Computed values

Within diffusion Monte Carlo on cohesion (with LDA's fixed nodes), rock-salt KBr [Fm-3m] is found to have a cohesive energy by diffusion Monte Carlo of 3.19 eV per atom. Measurements on it find a cohesive energy of 2.94 eV per atom (NaCl structure).